First-principles data

With r2SCAN, we obtain for Cs2La4Y2Ge5Se7 in P1 a unit cell volume (Z = 1) of 638.6 Å³.
With MACE-MPA-0 (machine-learned potential), we obtain for ZnGe₂O₅ in No. 15 a unit cell volume (Z = 4) of 376.7 Å³.
Calculations on Li3Fe4NbO8 in C2/m with PBE+U yield a cell volume V of 326.7 Å³, a number of formula units Z of 2 and a volume per atom of 10.21 Å³.
Calculations on Ta₅MoN₆ in No. 189 with r2SCAN yield a volume of the conventional unit cell (12 atoms) of 127.8 Å³.
Calculations on Cu₁₃Mg₆Co₃InSb₃O₂₆ in No. 146 with r2SCAN+U yield a unit cell volume (hexagonal axes, 156 atoms) of 1794 Å³.
With r2SCANh, we obtain for PtS in P42/mmc a unit cell volume (4 atoms) of 74.28 Å³.
With r2SCAN, we obtain for Li8S3O in Pm-3m a cell volume (Z = 1) of 160.4 Å³.
Calculations on Y₄MnO₇ in No. 12 with PBE+U yield a cell volume (Z = 2) of 327.8 Å³.